Computed values

Formula, Theory, Valence offset (film less substrate) [eV], Conduction offset (film less substrate) [eV]
Ar(100) (Fm3̄m)/BaS(100) (Fm3̄m) junction, r2SCAN+rVV10 with HSE06 band edges, -6.06, 1.29
SiS₂(010) (Ibam)/Sr₂Ta₂O₇(010) (Cmcm) junction, r2SCAN+rVV10 with HSE06 band edges, 0.459, -0.0221